Calculated properties

lithium nickel boride (LiNi₃B₂) (P6₂22) by DFT (r2SCAN) -> formation energy -0.3 eV per atom
Cd₃Se₂Te (P-3m1) by DFT-PBEsol -> formation energy -0.4 eV per atom
zinc oxide (ZnO) (F-43m) by DFT (LDA) -> formation energy -1.7 eV per atom; vs measured: ZnO (wurtzite, P63mc): formation enthalpy -83.2 kcal/mol
Tl₂SeO₃ (P321) by r2SCAN+rVV10 -> formation energy -0.9 eV per atom
sodium tin sulfide (NaSnS₂) (R-3m) by DFT (r2SCAN) -> formation energy -0.8 eV per atom
scandium aluminum nitride (Sc₅AlN₆) (C2/m) by SevenNet-0 (machine-learned potential) -> formation energy -1.8 eV per atom
lithium silver bromide (LiAgBr₂) (I-42d) by r2SCAN+rVV10 -> formation energy -1.0 eV per atom
Be₄As₂Te (I-4m2) by r2SCAN+rVV10 -> formation energy -0.2 eV per atom
lithium beryllium germanide (LiBeGe) (F-43m) by DFT (r2SCAN) -> formation energy 0.0 eV per atom
L12 Pt₃Ag (Pm-3m) by DFT (r2SCAN) -> formation energy 0.0 eV per atom
InTeI (R3m) by r2SCAN+rVV10 -> formation energy -0.5 eV per atom
titanium carbide (Ti₈C₅) (R-3m) by DFT (r2SCAN) -> formation energy -0.8 eV per atom
strontium lanthanum gallium oxide (SrLa₂Ga₂O₇) (I4/mmm) by PBE0 -> formation energy -2.8 eV per atom
potassium scandium chloride (K₃ScCl₆) (P2₁/c) by r2SCAN+rVV10 -> formation energy -2.4 eV per atom
KScTe2 (R-3m) by hybrid DFT (HSE06) -> formation energy -1.5 eV per atom
CaHI (P4/nmm) by r2SCAN+rVV10 -> formation energy -1.3 eV per atom
chromium fluoride (Cr₂F₇) (Imma) by r2SCAN+U -> formation energy -2.8 eV per atom
WMoGe4 (P4/mmm) by DFT-PBE -> formation energy 0.0 eV per atom
ZnSn2As3 (Imm2) by r2SCAN+rVV10 -> formation energy -0.1 eV per atom
Ga3AsSb2 (P3m1) by DFT-PBEsol -> formation energy -0.2 eV per atom
Be₄H₃Cl₅ (P2) by DFT (r2SCAN) -> formation energy -1.0 eV per atom
indium copper antimonide (InCu₂Sb) (P-6m2) by PET-OMat-S (machine-learned potential) -> formation energy 0.0 eV per atom
TiW (Cmmm) by DFT-PBE (remark: doubtful: it includes the strain energy of another functional's geometry) -> formation energy 0.0 eV per atom
intermetallic YbNiAl (P-62m) by DFT (r2SCAN) -> formation energy -0.5 eV per atom
molybdenum iridium phosphide (MoIrP) (Pnma) by DFT (r2SCAN) -> formation energy -0.5 eV per atom
intermetallic ZrNbNi₂ (Pm) by PET-OMat-S (machine-learned potential) -> formation energy -0.3 eV per atom
AlIn₂GaTe₂Se₂ (C2) by AM05 -> formation energy -0.3 eV per atom
RbBrClF (P2₁/m) by r2SCAN+rVV10 -> formation energy -1.6 eV per atom
cesium magnesium gold telluride (CsMgAuTe₂) (I-4m2) by r2SCAN+rVV10 -> formation energy -0.9 eV per atom
magnesium silver gold antimonide (Mg₄AgAu₃Sb₄) (P-43m) by PET-OMAD-S (machine-learned potential) -> formation energy -0.4 eV per atom
SnPb₂S₂Se (I4/mmm) by r2SCAN+rVV10 (remark: doubtful: it includes the strain energy of another functional's geometry) -> formation energy -0.6 eV per atom
Bi2CdO6 (P-31m) by r2SCAN+rVV10 -> formation energy -1.0 eV per atom